First-principles data

With r²SCAN+rVV10, we obtain for I41md NbAs(001) on Pnnm FeP2(101) a shortest interatomic distance across the interface of 2.35 Å.
Calculations on Zn on Ga's site in MgGa2GeN4 (space group I-42m) (in the growth that favours it most) with r²SCAN with HSE06 band edges (remark: further charges may be stable) yield a defect formation energy at the valence band maximum (q = 0) of 2.52 eV and a defect formation energy at the valence band maximum (q = -1) of 3.27 eV.
With r2SCAN, we obtain for Sc2Mg3 (space group P4/mmm) a volume dependence of the magnetic moment, ∂ln m/∂ln V of 0.79 and a bulk modulus of elasticity of 48.7 GPa.
With r2SCAN, we obtain for Cr2BeSiB2 (space group Amm2) a formation energy per atom of -0.3 eV/atom.
Calculations on Ni7InP2 (space group I4/mmm) with r2SCAN yield an electronic density of states at the Fermi level N(EF) of 0.56 per eV per atom.
With r2SCAN, we obtain for TiPt9Ga2 (space group P4/mmm) an interband part of Im ε(ω) at a photon energy of 3 eV of 22 and an interband part of Im ε(ω) at a photon energy of 5 eV of 6.6.
With r²SCAN shifted to the HSE06 gap, we obtain for Y3Mg2TiS8 (space group R-3m) an ordinary refractive index at 589 nm of 2.35 and a refractive index for 589 nm light polarised parallel to the c-axis of 2.51.
With r²SCAN+rVV10, we obtain for CuSbS2 (001) (Pnma) with a MgCl2 (0001) (P-3m1) overlayer a separation work of 0.231 J m-2, a shortest interatomic distance across the interface of 3.47 Å and an interface dipole barrier of -0.152 eV.
With r2SCAN, we obtain for LiTiSn(PO4)3 (space group R3c) a calculated direct band gap of 3.13 eV and a calculated SOC-corrected band gap of 3.13 eV.
With r²SCAN+rVV10, we obtain for K3TaSe4 (space group I-43m) a ρ of 4.07 g/cm^3, a formation energy with respect to competing phases of 12 meV per atom and an E_coh of 4.04 eV/atom.
With r2SCAN, we obtain for NbHfB2 (space group Amm2) a formation energy per atom of -0.8 eV/atom.
Calculations on NaLiMn(CO3)(PO4) (space group P2_1) with HSE06 yield a largest absolute integrated magnetization in any Mn atomic sphere of 3.34 μB.
With r²SCAN+rVV10, we obtain for two-layer PtTeSe a kn of 65.6 GPa/nm, an interlayer sliding stiffness of 62.5 GPa/nm and an interlayer gap between outermost atomic planes of 2.543 Å.
With r²SCAN + spin-orbit coupling, we obtain for Ag9GaS6 (space group P1) (remark: The undoped crystal's own electrons and holes change the coefficient by 10 μV/K or more up to 10¹⁹ per cm³ at 600 K and up to 10²⁰ at 900 K, and the second set's often at heavier doping and lower temperature too. Those values, of which some even have their sign reversed, hang on the gap, and on giving electrons and holes the same relaxation time. r2SCAN usually makes a gap too narrow. HSE06 gives these bands a gap of 0.89 eV) a 300 K conductivity-to-relaxation-time ratio (undoped) of 0.0018 ×10¹⁸ per Ω m s, a 600 K conductivity-to-relaxation-time ratio (undoped) of 0.17 ×10¹⁸ per Ω m s and a 900 K conductivity-to-relaxation-time ratio (undoped) of 0.93 ×10¹⁸ per Ω m s.
Calculations on Rb2MgHg3F12 (space group R-3m) with HSE06 yield a largest absolute integrated magnetization in any Hg atomic sphere of 0.22 μB and a largest absolute integrated magnetization in any F atomic sphere of 0.13 μB.
Calculations on the (110) face of Y5InAl4 (space group P4/mmm) (5.1 Å slab) with PBEsol yield an E_vac − EF of 3.1 eV.